Simulation summary

| Compound | Symmetry | Theory | Remark | Net moment [μB per formula unit] |
|---|---|---|---|---|
| tetragonal Co<sub>2</sub>Ni<sub>3</sub> | I4/mmm, #139 | r2SCAN+rVV10 | - | 5.81 |
| monoclinic AlCr<sub>2</sub>V<sub>2</sub> | C2/m, #12 | r²SCAN | - | 0.00 |
| hexagonal CuLaNi<sub>4</sub> | P-6m2, #187 | GGA-PBE | - | 0.85 |
| tetragonal B<sub>2</sub>Co<sub>2</sub>Nd | I4/mmm, #139 | TM | other calculations of this phase find no net moment | 3.17 |
| rhombohedral N<sub>2</sub>NbZr | R-3m, #166 | r²SCAN | - | 0.00 |
| monoclinic FeMn<sub>2</sub>Ni<sub>8</sub>Pt | Cm, #8 | HISS | another spin order may be lower | 17.19 |
| tetragonal Co<sub>3</sub>Cu<sub>3</sub>NbV | P-4m2, #115 | BLYP | another spin order may be lower | 1.61 |
| cubic F<sub>6</sub>HfNi | Fm-3m, #225 | r2SCAN+U | - | 0.00 |
| monoclinic Cs<sub>2</sub>O<sub>4</sub>Zn<sub>3</sub> | C2/c, #15 | HSE06 | - | 0.00 |
| triclinic AlB<sub>23</sub>Si<sub>5</sub> | P1, #1 | r2SCAN+rVV10 | - | 0.00 |
| hexagonal LuRhSn | P-62m, #189 | r²SCAN | - | 0.00 |
| orthorhombic MgPb<sub>2</sub>TlY<sub>2</sub> | Immm, #71 | r²SCAN | - | 0.00 |
| GdPd | Cmcm | r²SCAN | - | 7.43 |
| Ti3Nb2Si3 | P63/mcm | r²SCAN | - | 0.00 |
| hexagonal Se<sub>4</sub>Te<sub>2</sub>V<sub>3</sub> | P-6m2, #187 | HSEsol | another spin order may be lower | 3.22 |
| FrYS2 | R-3m | r2SCAN+rVV10 | - | 0.00 |